Computed values

r²SCAN predicts that Hf2Zn3Ga3 intermetallic [Pmmm, #47] has a Fermi-level density of states g(EF) in the presence of SOC of 0.22 per eV per atom. r²SCAN gives La(CN2)F [P21/m] an elastic stiffness constant C46 of 5.7 GPa.